Calculations on orthorhombic Al4 Cu1 Mn3 (space group Pmmm) (biaxial ε$_∥$ = +1.2%, (001) plane) with BLYP yield a N(E) within ~0.2 eV of E$_F$ of 0.849 states/eV per atom, a spin polarization P close to the Fermi level of -45.72 % and a max. atomic spin moment m$_s$ of 1.865 μB.